Calculated properties

La8Ge5Sb (I-4) by DFT-r2SCAN => energy above the hull (EAH) 4 meV per atom, cohesive energy per atom 4.84 eV/atom, DOS at EF 0.72 per eV per atom, unrenormalized Sommerfeld coefficient γ0 23.8 mJ/(mol K²), crystal density 6.28 g/cm3, formation enthalpy with spin-orbit coupling -1.032 eV/atom
Sc3Ni2Ga3 (P-62m) by DFT-r2SCAN => energy above the hull (EAH) 77 meV per atom, cohesive energy per atom 4.34 eV/atom, DOS at EF 0.61 per eV per atom, unrenormalized Sommerfeld coefficient γ0 11.44 mJ/(mol K²), crystal density 5.78 g/cm3
MnCo2AlC (P4/mmm) by DFT-r2SCAN => energy above the hull (EAH) 186 meV per atom, cohesive energy per atom 4.88 eV/atom, DOS at EF 0.53 per eV per atom, unrenormalized Sommerfeld coefficient γ0 6.30 mJ/(mol K²), crystal density 6.61 g/cm3
Zr4RhCu (P4/mmm) by DFT-r2SCAN => energy above the hull (EAH) 25 meV per atom, cohesive energy per atom 5.70 eV/atom, DOS at EF 0.61 per eV per atom, unrenormalized Sommerfeld coefficient γ0 8.58 mJ/(mol K²), crystal density 7.58 g/cm3
Li3U2ZrS6 (C2/m) by DFT-r2SCAN => energy above the hull (EAH) 51 meV per atom, cohesive energy per atom 4.98 eV/atom, DOS at EF 0.31 per eV per atom, unrenormalized Sommerfeld coefficient γ0 8.8 mJ/(mol K²), crystal density 5.43 g/cm3, formation enthalpy with spin-orbit coupling -1.719 eV/atom
Nb2Pt3 (Immm) by PBEsol+DMFT => electronic specific heat coefficient Cel/T 7.220 mJ/(mol K²)
NaAgIrCl6 (P-31c) by DFT-r2SCAN => energy above the hull (EAH) 34 meV per atom, cohesive energy per atom 3.04 eV/atom, DOS at EF 0.49 per eV per atom, unrenormalized Sommerfeld coefficient γ0 10.44 mJ/(mol K²), crystal density 4.30 g/cm3, formation enthalpy with spin-orbit coupling -0.965 eV/atom
V8C7 (P4332) by DFT-r2SCAN => phonon entropy Sph(50 K) 3 J/(mol K), phonon entropy Sph(100 K) 26 J/(mol K), phonon entropy Sph(200 K) 110 J/(mol K), phonon entropy Sph(298 K) 196 J/(mol K), phonon entropy Sph(600 K) 406 J/(mol K), phonon entropy Sph(1000 K) 585 J/(mol K)
Fe4CoBi4 (I4/m) by PBEsol+DMFT => electronic specific heat coefficient Cel/T 222.12 mJ/(mol K²)
VNbCN (C2/m) by PBEsol+DMFT => electronic specific heat coefficient Cel/T 4.500 mJ/(mol K²)
Fe5Al6 (Immm), +1% biaxial strain in the (010) plane by PBEsol+DMFT => electronic specific heat coefficient Cel/T 110.1 mJ/(mol K²)
Sc2IrO6 (P42/mnm) by DFT-r2SCAN => constant-volume heat capacity (Cv, 50 K) 18.0 J/(mol K), constant-volume heat capacity (Cv, 100 K) 60.3 J/(mol K), constant-volume heat capacity (Cv, 200 K) 131.4 J/(mol K), constant-volume heat capacity (Cv, 298 K) 169.2 J/(mol K), constant-volume heat capacity (Cv, 600 K) 207.9 J/(mol K), constant-volume heat capacity (Cv, 1000 K) 217.8 J/(mol K)